Calculated properties

compound & space group & case & functional & remark & result & lab value \\
\hline
CaMg2Bi2 & P-3m1 & O on Bi's site & r²SCAN+rVV10 with HSE06 band edges & - & (+/0) level relative to the valence band maximum 0.53 eV; donor ionization energy (+/0) 0.59 eV; acceptor ionization energy (0/-) 0.83 eV; (0/-) level's depth below the conduction band minimum 0.28 eV & - \\
CuZnGaSe3 & Cm & Li on Zn's site & r²SCAN with HSE06 band edges & - & acceptor ionization energy (0/-) 0.04 eV; (0/-) level's depth below the conduction band minimum 1.15 eV & - \\
NdBa2SbO6 & #148 & substitutional potassium impurity at the barium site & HSE06 hybrid DFT & further charges may be stable; 4f levels left out & (+/-) level relative to the valence band maximum 0.57 eV; (+/-) level's depth below the conduction band minimum 5.16 eV & - \\
GaN & - & substitutional iron impurity at the gallium site complexed with a substitutional calcium impurity at the gallium site & r2SCAN meta-GGA & - & (+/0) level relative to the valence band maximum 0.02 eV; acceptor ionization energy (0/-) 0.72 eV & - \\
Ruddlesden-Popper SrLa2Al2O7 & I4/mmm & La on Sr's site & r²SCAN with HSE06 band edges & further charges may be stable & (+/0) level relative to the valence band maximum 4.35 eV; donor ionization energy (+/0) 0.02 eV & - \\
NbLi4KO5 & #2 & substitutional titanium impurity at the niobium site & r²SCAN with HSE06 band edges & - & acceptor ionization energy (0/-) 1.38 eV; (0/-) level's depth below the conduction band minimum 4.21 eV & - \\
Hf2ON2 & #1 & substitutional niobium impurity at the hafnium site, site 1a: 0.51 0.0 0.49 & HSE06 hybrid DFT & - & (+/0) level relative to the valence band maximum 2.52 eV; donor ionization energy (+/0) 0.63 eV; acceptor ionization energy (0/-) 2.89 eV; (0/-) level's depth below the conduction band minimum 0.27 eV & - \\
GaO & #92 & substitutional chlorine impurity at the oxygen site & r²SCAN with HSE06 band edges & - & (+/-) level relative to the valence band maximum 3.08 eV; (+/-) level's depth below the conduction band minimum 1.79 eV & - \\
NASICON-type NaSn2P3O12 & #167 & substitutional aluminum impurity at the tin site & r²SCAN with HSE06 band edges & further charges may be stable & acceptor ionization energy (0/-) 1.75 eV; (0/-) level's depth below the conduction band minimum 3.61 eV & - \\
α-quartz SiO2 & #154 & lithium at an interstitial site complexed with a substitutional carbon impurity at the oxygen site & r2SCAN meta-GGA & C_O–Li_i(+1) is lower with its parts further apart & (+/0) level relative to the valence band maximum 2.35 eV & - \\
chalcopyrite AgGaSe2 & I-42d & Ga vacancy & HSE06 hybrid DFT & further charges may be stable & (2+/+) level relative to the valence band maximum 0.23 eV; (2+/+) level's depth below the conduction band minimum 1.17 eV; (2-/3-) level relative to the valence band maximum 1.11 eV; (2-/3-) level's depth below the conduction band minimum 0.29 eV & - \\
Sc2Ni2O7 & #227 & substitutional nitrogen impurity at the oxygen site, 48f site at (0.34, 0.12, 0.12) & HSE06 hybrid DFT & further charges may be stable & (3+/2+) level relative to the valence band maximum 0.46 eV; (3+/2+) level's depth below the conduction band minimum 1.55 eV & - \\
ordered Mg0.75Hg0.25O & #65 & oxygen vacancy, 4h site at (0.22, 0, 0.5) & DD-RSH-CAM & further charges may be stable & (2+/0) level relative to the valence band maximum 1.94 eV; (2+/0) level's depth below the conduction band minimum 1.37 eV & - \\
wurtzite GaP & #186 & substitutional carbon impurity at the phosphorus site & HSE06 hybrid DFT & - & acceptor ionization energy (0/-) 0.06 eV; (0/-) level's depth below the conduction band minimum 2.11 eV & GaP (F-43m): defect level above the valence band 54 meV, or 0.054 eV (for C, acceptor, P site, low temperature), defect level above the valence band 0.054 eV (for C, acceptor) \\
ordered Ga0.25Al0.75Sb & #215 & aluminum self-interstitial & r²SCAN+rVV10 with HSE06 band edges & further charges may be stable & (+/0) level relative to the valence band maximum 1.11 eV; donor ionization energy (+/0) 0.01 eV & - \\
ZnBaF4 & #36 & antisite zinc on the barium sublattice & r²SCAN with HSE06 band edges & - & (0/2-) level relative to the valence band maximum 5.81 eV; (0/2-) level's depth below the conduction band minimum 1.32 eV & - \\
Nb3SBr7 & #156 & substitutional oxygen impurity at the bromine site, 3d position, fractional coordinates 0.83, 0.17, 0.73 & HSE06 hybrid DFT & - & (+/0) level relative to the valence band maximum 0.36 eV; donor ionization energy (+/0) 1.24 eV; acceptor ionization energy (0/-) 1.25 eV; (0/-) level's depth below the conduction band minimum 0.35 eV & - \\
cubic In2ZnS4 & - & antisite sulfur on the zinc sublattice & DD-RSH-CAM & - & (4+/3+) level relative to the valence band maximum 0.25 eV; (4+/3+) level's depth below the conduction band minimum 2.52 eV; (3+/2+) level relative to the valence band maximum 0.53 eV; (3+/2+) level's depth below the conduction band minimum 2.24 eV; (2+/+) level relative to the valence band maximum 0.77 eV; (2+/+) level's depth below the conduction band minimum 2.00 eV & - \\
FeSe2 & #205 & substitutional iodine impurity at the selenium site & HSE06 hybrid DFT & - & (+/0) level relative to the valence band maximum 1.57 eV; donor ionization energy (+/0) 0.01 eV & - \\
monoclinic HfO2 & P21/c & La on Hf's site next to interstitial Li & HSE06 hybrid DFT & some electrons of La_Hf–Li_i(-1) may be the host's own & acceptor ionization energy (0/-) 5.59 eV; (0/-) level's depth below the conduction band minimum 0.10 eV & - \\
amorphous ZrSiO4 & - & substitutional carbon impurity at the oxygen site, mean value for the sites sampled & HSE06 hybrid DFT & this method failed its lab check; a learned potential made the glass & (-/2-) level relative to the valence band maximum 3.86 eV; (-/2-) level's depth below the conduction band minimum 1.71 eV; (2+/0) level relative to the valence band maximum 3.19 eV; (2+/0) level's depth below the conduction band minimum 2.37 eV; (+/-) level relative to the valence band maximum 3.56 eV; (+/-) level's depth below the conduction band minimum 2.01 eV & - \\
BiZnSr2P & #11 & substitutional iron impurity at the zinc site & HSE06 hybrid DFT & - & acceptor ionization energy (0/-) 0.76 eV; (0/-) level's depth below the conduction band minimum 0.08 eV & - \\
trigonal Mg3Sb2 & - & substitutional carbon impurity at the antimony site & r²SCAN+rVV10 with HSE06 band edges & - & acceptor ionization energy (0/-) 0.01 eV; (0/-) level's depth below the conduction band minimum 0.62 eV & - \\
chalcopyrite ZnSnP2 & I-42d & P on Sn's site & HSE06 hybrid DFT & - & (+/0) level relative to the valence band maximum 1.44 eV; donor ionization energy (+/0) 0.24 eV & - \\
sodalite-type Al6Ca4O13 & - & hydrogen at an interstitial site & DD-RSH-CAM & further charges may be stable & (+/-) level relative to the valence band maximum 6.11 eV; (+/-) level's depth below the conduction band minimum 1.88 eV & - \\
ordered Hg0.75Cd0.25S & #31 & antisite sulfur on the cadmium sublattice & DD-RSH-CAM & further charges may be stable & (4+/3+) level relative to the valence band maximum 0.20 eV; (4+/3+) level's depth below the conduction band minimum 0.92 eV; (3+/2+) level relative to the valence band maximum 0.22 eV; (3+/2+) level's depth below the conduction band minimum 0.90 eV; (2+/+) level relative to the valence band maximum 0.46 eV; (2+/+) level's depth below the conduction band minimum 0.66 eV & - \\
Sc2Se2S & C2/m & Zr on Sc's site, site 4g at 0 0.34 0 & r²SCAN with HSE06 band edges & - & (+/0) level relative to the valence band maximum 1.52 eV; donor ionization energy (+/0) 0.01 eV & - \\
AlGaO3 & #155 & substitutional promethium impurity at the gallium site & r²SCAN with HSE06 band edges & further charges may be stable; 4f levels left out & (+/0) level relative to the valence band maximum 1.09 eV; donor ionization energy (+/0) 4.93 eV & - \\
rock-salt PbS & - & substitutional fluorine impurity at the sulfur site & HSE06 hybrid DFT & further charges may be stable & (+/0) level relative to the valence band maximum 0.81 eV; donor ionization energy (+/0) 0.00 eV & - \\
BaGaBO3F2 & #176 & substitutional beryllium impurity at the boron site & HSE06 hybrid DFT & - & acceptor ionization energy (0/-) 1.39 eV; (0/-) level's depth below the conduction band minimum 5.82 eV & - \\
AlN & - & substitutional sulfur impurity at the nitrogen site complexed with a substitutional sulfur impurity at the nitrogen site & HSE06 hybrid DFT & - & (2+/+) level relative to the valence band maximum 4.78 eV; (2+/+) level's depth below the conduction band minimum 0.82 eV; (+/0) level relative to the valence band maximum 5.08 eV; donor ionization energy (+/0) 0.51 eV; acceptor ionization energy (0/-) 5.57 eV; (0/-) level's depth below the conduction band minimum 0.03 eV & - \\
YAG (Al5Y3O12) & - & aluminum self-interstitial & r²SCAN with HSE06 band edges & further charges may be stable & (3+/2+) level relative to the valence band maximum 5.07 eV; (3+/2+) level's depth below the conduction band minimum 1.18 eV; (2+/+) level relative to the valence band maximum 5.38 eV; (2+/+) level's depth below the conduction band minimum 0.88 eV & - \\